Computed values

PBEsol run on CoNiAu2Sn4 (P2/m) finished: unit cell volume (Z = 1) = 152.5 Å³
PBEsol run on Ba2 Pb1 S1 Se3 Sn1 (Pm) finished: volume of the conventional unit cell (8 atoms) = 245.3 Å³, volume per atom = 30.66 Å³
SevenNet-0 (machine-learned potential) run on In1 Lu1 O3 (R-3c) finished: unit-cell volume (hexagonal axes, Z = 6) = 420.0 Å³
r2SCAN run on CaNiF6 (R-3) finished: unit cell volume (hexagonal axes, 24 atoms) = 306.6 Å³
r²SCAN+D3(BJ) run on Cl2 Mg2 Se1 (P-3m1) finished: volume of the unit cell (Z = 1) = 106.5 Å³, volume per atom = 21.31 Å³
rev-vdW-DF2 run on C1 S2 (Pbcn) finished: unit cell volume = 312.5 Å³, number of atoms in the cell = 12
revPBE+D3 run on Cd2 Hg2 S5 Zn1 (Imm2) finished: unit cell volume = 484.7 Å³, number of atoms in the cell = 20
PBEsol run on In4 Ir3 (R-3m) finished: conventional cell volume (hexagonal axes) = 384.5 Å³, number of formula units Z = 3, volume per atom = 18.31 Å³
SevenNet-0 (machine-learned potential) run on As4 Br1 Cl3 Mg8 (R-3m) finished: unit cell volume (hexagonal axes, 48 atoms) = 1059 Å³, volume per atom = 22.05 Å³
PBEsol run on Hf1 N16 Ti11 (Pm) finished: volume of the unit cell = 277.6 Å³, number of formula units Z = 1
r²SCAN+rVV10 run on Al1 Ga2 O2 (P-3m1) finished: volume of the unit cell (5 atoms) = 60.25 Å³, volume per atom = 12.05 Å³
N12 run on Rh1 Ti1 (Pmma) finished: cell volume V (12 atoms) = 174.1 Å³
r2SCAN run on P4 Pd1 (C2/m) finished: volume of the conventional unit cell = 169.8 Å³, number of atoms in the cell = 10
HSE06 run on As1 Ba1 Ge2 P1 Ru4 Sr1 (Amm2) finished: unit-cell volume = 393.3 Å³, number of formula units Z = 2, volume per atom = 19.66 Å³
r2SCAN run on AcCuSi (P-6m2) finished: cell volume = 69.63 Å³, number of atoms in the cell = 3
r2SCAN run on Au1 In1 Ir1 Zr1 (F-43m) finished: volume of the conventional unit cell = 293.4 Å³, number of atoms in the cell = 16